At the r2SCAN meta-GGA level, BeHgZnS3 (Imm2) shows a lowest ω_opt(Γ) (< 0 if imaginary) of 33.17 1/cm, a direction-averaged optical dielectric constant of 6.261 and a mean long-wavelength refractive index of 2.502.